First-principles data

monoclinic NaYZrS4 (P2/m, No. 10) / r²SCAN / sodium electric field gradient (Vzz) 0.24 ×10²¹ V/m² / asymmetry parameter of the electric field gradient at Na 0.70 / Na NQCC (absolute value) 0.604 MHz / highest ν_NQR(Na) 0.326 MHz / yttrium electric field gradient (Vzz) 2.85 ×10²¹ V/m² / asymmetry parameter of the electric field gradient at Y 0.02
rhombohedral LaYTe2 (R-3m, No. 166) / r2SCAN+rVV10 / lanthanum electric field gradient (Vzz) -0.48 ×10²¹ V/m² / asymmetry parameter of the electric field gradient at La 0.00 / La NQCC (absolute value) 2.39 MHz / highest ν_NQR(La) 0.513 MHz / yttrium electric field gradient (Vzz) -0.16 ×10²¹ V/m² / asymmetry parameter of the electric field gradient at Y 0.00
tetragonal VNiGa2 (P4/mmm, No. 123) / r²SCAN / vanadium electric field gradient (Vzz) 0.70 ×10²¹ V/m² / asymmetry parameter of the electric field gradient at V 0.00 / V NQCC (absolute value) 0.875 MHz / highest ν_NQR(V) 0.188 MHz / nickel electric field gradient (Vzz) 2.79 ×10²¹ V/m² / asymmetry parameter of the electric field gradient at Ni 0.00
triclinic C11H9Cl2N3O (P-1, No. 2) / r2SCAN+rVV10 / oxygen electric field gradient (Vzz) -17.9 ×10²¹ V/m² / asymmetry parameter of the electric field gradient at O 0.29 / O NQCC (absolute value) 11.1 MHz / highest ν_NQR(O) 3.28 MHz
orthorhombic YZrRh (Pmmn, No. 59) / r²SCAN / rhodium electric field gradient (Vzz) -13.5 ×10²¹ V/m² / asymmetry parameter of the electric field gradient at Rh 0.10
Cu2HgSiSe3S (Cm) / r²SCAN / sulfur electric field gradient (Vzz) 9.02 ×10²¹ V/m² / asymmetry parameter of the electric field gradient at S 0.34 / S NQCC (absolute value) 15.1 MHz / highest ν_NQR(S) 7.71 MHz
La2CoInSn (P4/mmm) / r²SCAN / lanthanum electric field gradient (Vzz) 16.2 ×10²¹ V/m² / asymmetry parameter of the electric field gradient at La 0.59 / La NQCC (absolute value) 80.7 MHz / highest ν_NQR(La) 16.7 MHz / cobalt electric field gradient (Vzz) -15.7 ×10²¹ V/m² / asymmetry parameter of the electric field gradient at Co 0.00
Ba2Ag(BO3)2 (C2/m) / r²SCAN / boron electric field gradient (Vzz) 2.65 ×10²¹ V/m² / asymmetry parameter of the electric field gradient at B 0.28 / B NQCC (absolute value) 2.60 MHz / highest ν_NQR(B) 1.32 MHz
orthorhombic Zn2(TeO3)Cl2 (Pccn, No. 56) / r2SCAN+rVV10 / tellurium electric field gradient (Vzz) -47.1 ×10²¹ V/m² / asymmetry parameter of the electric field gradient at Te 0.11
orthorhombic ordered InI0.25Br0.75 (Cmmm, No. 65) / r2SCAN+rVV10 / iodine electric field gradient (Vzz) 1.21 ×10²¹ V/m² / asymmetry parameter of the electric field gradient at I 0.64 / I NQCC (absolute value) 20.1 MHz / highest ν_NQR(I) 5.65 MHz
orthorhombic CaBiCr2O8 (F222, No. 22) / r2SCAN+U / calcium electric field gradient (Vzz) 0.47 ×10²¹ V/m² / asymmetry parameter of the electric field gradient at Ca 0.02 / Ca NQCC (absolute value) 0.468 MHz / highest ν_NQR(Ca) 0.100 MHz / bismuth electric field gradient (Vzz) 1.09 ×10²¹ V/m² / asymmetry parameter of the electric field gradient at Bi 0.49
Mn3Ta2S8 (Pbam) / r²SCAN / tantalum electric field gradient (Vzz) -12.5 ×10²¹ V/m² / asymmetry parameter of the electric field gradient at Ta 0.09 / Ta NQCC (absolute value) 956 MHz / highest ν_NQR(Ta) 205 MHz
monoclinic RbPb2UBr8 (P2/m, No. 10) / r2SCAN+U / rubidium electric field gradient (Vzz) 1.16 ×10²¹ V/m² / asymmetry parameter of the electric field gradient at Rb 0.68 / Rb NQCC (absolute value) 3.74 MHz / highest ν_NQR(Rb) 2.01 MHz / lead electric field gradient (Vzz) -7.89 ×10²¹ V/m² / asymmetry parameter of the electric field gradient at Pb 0.80
monoclinic AgNpBr6 (C2/m, No. 12) / r2SCAN+rVV10 / silver electric field gradient (Vzz) -2.99 ×10²¹ V/m² / asymmetry parameter of the electric field gradient at Ag 0.34
monoclinic CsCaHgBr5 (C2/c, No. 15) / r2SCAN+rVV10 / cesium electric field gradient (Vzz) 5.77 ×10²¹ V/m² / asymmetry parameter of the electric field gradient at Cs 0.36 / Cs NQCC (absolute value) 0.478 MHz / highest ν_NQR(Cs) 0.101 MHz / calcium electric field gradient (Vzz) -2.39 ×10²¹ V/m² / asymmetry parameter of the electric field gradient at Ca 0.33
monoclinic BaBiZnF7 (P2_1/c, No. 14) / r²SCAN / barium electric field gradient (Vzz) -8.07 ×10²¹ V/m² / asymmetry parameter of the electric field gradient at Ba 0.59 / Ba NQCC (absolute value) 46.1 MHz / highest ν_NQR(Ba) 24.3 MHz / bismuth electric field gradient (Vzz) 9.57 ×10²¹ V/m² / asymmetry parameter of the electric field gradient at Bi 0.59